CaReF6 (space group Fm-3m) by r²SCAN → net magnetic moment 0.00 μB per atom
L12 FePt3 (space group Pm-3m) by r²SCAN → net magnetic moment 0.00 μB per atom [experiment: FePt3 (disordered fcc, Fm-3m): saturation moment per atom 1 μB (disordered by cold working, low temperature)]
MgB2O4 (space group I-4) by r²SCAN → net magnetic moment 0.00 μB per atom
TlAlSe2 (space group I-4m2) by HSE06+D3 → net magnetic moment 0.00 μB per atom
Cs2NaVO4 (space group P21/m) by r2SCAN+rVV10 → net magnetic moment 0.00 μB per atom
PbHfO3 (space group R-3c) by r2SCAN+rVV10 → net magnetic moment 0.00 μB per atom
Mn2CrTe3 (space group P6_322) by r2SCAN+rVV10 → net magnetic moment 0.67 μB per atom
Li7P5 (space group R3m) by LAK → net magnetic moment 0.00 μB per atom
LiGaSiTe4 (space group I-4) by HSE → net magnetic moment 0.00 μB per atom
Sn(SCN)2 (space group P-1) by r2SCAN+rVV10 → net magnetic moment 0.00 μB per atom
AgHgNO3 (space group Imm2) by HSE06+D3 → net magnetic moment 0.00 μB per atom
delafossite CuRhO2 (space group R-3m) by r²SCAN → net magnetic moment 0.00 μB per atom
SrCrSi2O6 (space group P-1) by r2SCAN+rVV10 → net magnetic moment 0.00 μB per atom
TlPO4 (space group I-4) by r2SCAN+rVV10 → net magnetic moment 0.00 μB per atom
AgI7Br2 (space group C2) by r2SCAN+rVV10 → net magnetic moment 0.00 μB per atom
ZrCoAl (space group P-62m) by r²SCAN → net magnetic moment 0.00 μB per atom
AlNb3O6 (space group P6_3/mcm) by GGA-PBEsol → net magnetic moment 0.00 μB per atom
Zr3Cr4Ge4 (space group I4/mmm) by GGA-PBEsol → net magnetic moment 0.00 μB per atom
K2Si3Cl14 (space group Pm) by r2SCAN+rVV10 → net magnetic moment 0.00 μB per atom
HAsO2 (space group Pca2_1) by r2SCAN+D4 → net magnetic moment 0.00 μB per atom
TlFeS2 (space group I-4m2) by r2SCAN+rVV10 → net magnetic moment 0.00 μB per atom
La2MgNi3 (space group P63/mmc) by r²SCAN → net magnetic moment 0.00 μB per atom
TlFe3Te3 (space group P6_3/m) by r2SCAN+rVV10 → net magnetic moment 0.79 μB per atom
Rh2Tl3 (space group I4/mcm) by r²SCAN → net magnetic moment 0.00 μB per atom
YMnCo4 (space group F-43m) by r²SCAN → net magnetic moment 1.68 μB per atom
KMo2Br7 (space group Cmcm) by r2SCAN+rVV10 → net magnetic moment 0.00 μB per atom
Cs2LiFeF6 (space group P4/mmm) by r2SCAN+U → net magnetic moment 0.00 μB per atom
Cs2Ag2MnTe4 (space group C222) by r²SCAN → net magnetic moment 0.33 μB per atom
AuCN (space group P6mm) by rev-vdW-DF2 → net magnetic moment 0.00 μB per atom
Sr2Hg2PbBi (space group P3m1) by HSE → net magnetic moment 0.00 μB per atom
In2NbS2 (space group R3m) by r2SCAN+rVV10 → net magnetic moment 0.00 μB per atom
Mn7O12 (space group P-1) by r2SCAN+U → net magnetic moment 0.00 μB per atom